At the DFT (r2SCAN) level, CaLa₂Ag₉ [R3̄m, #166] shows an Im ε_inter at ħω = 3 eV of 4.9 and an Im ε_inter at ħω = 5 eV of 5.2. According to DFT (r2SCAN), MgZrZn11 [C2/m] has an Im ε_inter at ħω = 0.5 eV of 49, an Im ε_inter at ħω = 0.75 eV of 42, an Im ε_inter at ħω = 1 eV of 42, an Im ε_inter at ħω = 1.25 eV of 33, an Im ε_inter at ħω = 1.5 eV of 33 and an Im ε_inter at ħω = 2 eV of 34. According to DFT (r2SCAN), ordered CaAg₂In₀.₅Al₁.₅ [P4̄m2, #115] has an Im ε_inter at ħω = 0.5 eV of 96, an Im ε_inter at ħω = 0.75 eV of 45, an Im ε_inter at ħω = 1 eV of 22, an Im ε_inter at ħω = 1.25 eV of 19, an Im ε_inter at ħω = 1.5 eV of 15 and an Im ε_inter at ħω = 2 eV of 13. At the DFT (r2SCAN) level, La₂Pd₄AgSi₃ [P4̄m2, #115] shows an Im ε_inter at ħω = 0.5 eV of 78, an Im ε_inter at ħω = 0.75 eV of 47, an Im ε_inter at ħω = 1 eV of 23, an Im ε_inter at ħω = 1.25 eV of 20, an Im ε_inter at ħω = 1.5 eV of 15 and an Im ε_inter at ħω = 2 eV of 11. At the DFT (r2SCAN) level, HfTa₂Al₂ [P4/mbm, #127] shows an Im ε_inter at ħω = 0.5 eV of 24, an Im ε_inter at ħω = 0.75 eV of 23, an Im ε_inter at ħω = 1 eV of 24, an Im ε_inter at ħω = 1.25 eV of 17, an Im ε_inter at ħω = 1.5 eV of 16 and an Im ε_inter at ħω = 2 eV of 14. According to DFT (r2SCAN), YIrCu₄ [F4̄3m, #216] has an Im ε_inter at ħω = 3 eV of 8.3 and an Im ε_inter at ħω = 5 eV of 7.7. At the DFT (r2SCAN) level, Sr₂RhPdIn₄ [Amm2, #38] shows an Im ε_inter at ħω = 0.5 eV of 48, an Im ε_inter at ħω = 0.75 eV of 33, an Im ε_inter at ħω = 1 eV of 28, an Im ε_inter at ħω = 1.25 eV of 24, an Im ε_inter at ħω = 1.5 eV of 17 and an Im ε_inter at ħω = 2 eV of 13. According to DFT (r2SCAN), MgRh₂Cu [C2/m, #12] has an Im ε_inter at ħω = 3 eV of 11 and an Im ε_inter at ħω = 5 eV of 5.8. At the DFT (r2SCAN) level, Sc₃ZrPt₄ [I4/mmm, #139] shows an Im ε_inter at ħω = 0.5 eV of 29, an Im ε_inter at ħω = 0.75 eV of 12, an Im ε_inter at ħω = 1 eV of 9.5, an Im ε_inter at ħω = 1.25 eV of 13, an Im ε_inter at ħω = 1.5 eV of 11 and an Im ε_inter at ħω = 2 eV of 7.5. At the DFT (r2SCAN) level, Mg₃NiGa₃Ge₂ [P6̄2m, #189] shows an Im ε_inter at ħω = 0.5 eV of 10, an Im ε_inter at ħω = 0.75 eV of 24, an Im ε_inter at ħω = 1 eV of 25, an Im ε_inter at ħω = 1.25 eV of 33, an Im ε_inter at ħω = 1.5 eV of 33 and an Im ε_inter at ħω = 2 eV of 39. According to DFT (r2SCAN), CaLaIn [P3m1] has an Im ε_inter at ħω = 0.5 eV of 53, an Im ε_inter at ħω = 0.75 eV of 54, an Im ε_inter at ħω = 1 eV of 33, an Im ε_inter at ħω = 1.25 eV of 26, an Im ε_inter at ħω = 1.5 eV of 26 and an Im ε_inter at ħω = 2 eV of 17. According to DFT (r2SCAN), Ir₂Al₂Si [P3̄m1, #164] has an Im ε_inter at ħω = 0.5 eV of 14, an Im ε_inter at ħω = 0.75 eV of 15, an Im ε_inter at ħω = 1 eV of 18, an Im ε_inter at ħω = 1.25 eV of 15, an Im ε_inter at ħω = 1.5 eV of 11 and an Im ε_inter at ħω = 2 eV of 5.8.